Simulation summary

AM05 gives tetragonal Al$_7$Ag (#123) a unit cell volume (8 atoms) of 129.5 Å³ and a volume per atom of 16.19 Å³. r²SCAN gives hexagonal InScN$_2$ (#187) a unit cell volume (4 atoms) of 56.28 Å³ and a volume per atom of 14.07 Å³. r²SCAN predicts that monoclinic AgRb$_3$O$_2$ (#15) has a unit cell volume of 624.2 Å³ and a number of atoms in the cell of 24. r2SCAN+rVV10 gives orthorhombic KGe$_7$As$_8$P$_3$ (#26) a unit cell volume of 1050 Å³, a number of atoms in the cell of 38 and a volume per atom of 27.62 Å³. GGA-PBEsol predicts that MgInSnSb (P4mm) has a unit cell volume (4 atoms) of 98.91 Å³. DFT-LDA gives triclinic TiBrCl$_2$ (#1) a unit cell volume of 172.3 Å³ and a number of atoms in the cell of 8. r²SCAN gives CsRbSe3 (Cmc21) a unit cell volume of 732.8 Å³, a number of atoms in the cell of 20 and a volume per atom of 36.64 Å³. GGA-PBE predicts that monoclinic LaLuB$_2$O$_6$ (#11) has a unit cell volume of 240.4 Å³ and a number of formula units Z of 2. GGA-PBEsol gives HfTi5Fe4Cu2 (I4/mmm) a unit cell volume (24 atoms) of 322.5 Å³. DFT-LDA predicts that hexagonal TlBiSeTe (#187) has a unit cell volume of 240.3 Å³, a number of atoms in the cell of 8 and a volume per atom of 30.03 Å³. r²SCAN gives tetragonal Cu$_2$Ag$_2$SeTe (#99) a unit cell volume (6 atoms) of 113.5 Å³. r²SCAN predicts that Heusler InAg$_2$Dy has a unit cell volume of 332.8 Å³ and a number of atoms in the cell of 16. HSE gives orthorhombic Sn$_2$BaO$_3$ (#63) a unit cell volume (Z = 4) of 500.6 Å³. r²SCAN predicts that Ag2PbSiS4 (I222) has a unit cell volume (16 atoms) of 350.6 Å³ and a volume per atom of 21.91 Å³. r2SCAN+rVV10 gives tetragonal Na$_3$SbS$_4$ a unit cell volume of 363.2 Å³ and a number of atoms in the cell of 16. r²SCAN predicts that PdCrO4 (Cmcm) has a unit cell volume (Z = 4) of 310.6 Å³. HSE predicts that orthorhombic MgSrBa$_2$ (#65) has a unit cell volume (Z = 2) of 418.2 Å³. rSCAN predicts that Ga4PSb3 (P-43m) (remark: doubtful: the cell isn't fully relaxed) has a unit cell volume of 211.9 Å³, a number of formula units Z of 1 and a volume per atom of 26.49 Å³. PET-MAD-S 1.6 (machine-learned potential) gives hexagonal PtLi (#187) a unit cell volume (2 atoms) of 27.42 Å³. r²SCAN predicts that triclinic TaIn$_2$La$_3$Sr$_2$O$_{12}$ (#2) has a unit cell volume of 293.0 Å³, a number of atoms in the cell of 20 and a volume per atom of 14.65 Å³. r²SCAN predicts that rhombohedral CoZrGe$_2$Si$_2$ (#160) has a unit cell volume (hexagonal axes) of 293.0 Å³ and a number of atoms in the cell of 18. LAK predicts that tetragonal Co$_2$PtFe$_3$ (#123) has a unit cell volume of 77.53 Å³ and a number of formula units Z of 1. PET-OMat-S (machine-learned potential) gives hexagonal Sn$_2$V (#181) a unit cell volume (9 atoms) of 178.3 Å³ and a volume per atom of 19.81 Å³. SevenNet-0 (machine-learned potential) predicts that trigonal Ba$_3$P$_6$N$_8$O$_6$ (#147) has a unit cell volume (23 atoms) of 311.5 Å³ and a volume per atom of 13.54 Å³. DFT-LDA gives monoclinic SnY$_2$S$_4$ (#12) a unit cell volume (Z = 2) of 347.9 Å³ and a volume per atom of 24.85 Å³. r²SCAN predicts that monoclinic HfTe$_4$ (#11) has a unit cell volume of 355.2 Å³, a number of formula units Z of 2 and a volume per atom of 35.52 Å³. PET-OMat-S (machine-learned potential) predicts that Y2InN3 (I4/mmm) has a unit cell volume (Z = 2) of 171.2 Å³. r2SCAN+rVV10 predicts that monoclinic Co$_3$Sc$_2$LuC$_6$ (#5) has a unit cell volume of 255.2 Å³ and a number of atoms in the cell of 24. r²SCAN predicts that tetragonal InSc$_2$YN$_4$ (#139) has a unit cell volume (16 atoms) of 201.5 Å³ and a volume per atom of 12.59 Å³. PET-OMAD-S (machine-learned potential) predicts that rhombohedral Na$_2$SiMoO$_6$ (#148) has a unit cell volume (hexagonal axes, 30 atoms) of 298.1 Å³. MACE-MPA-0 (machine-learned potential) predicts that cubic InAgAuCu (#216) has a unit cell volume of 279.2 Å³ and a number of formula units Z of 4. HSE gives Ca2AlTaO6 (P21/c) a unit cell volume of 221.2 Å³ and a number of formula units Z of 2.